Within RPBE, the (0001) surface of Zr25Te48 (P3) (slab: large) (remark: relaxed again to a c axis 6% longer than its try's) is found to have a RPBE ΔE_ads(*F) of 0.19 eV.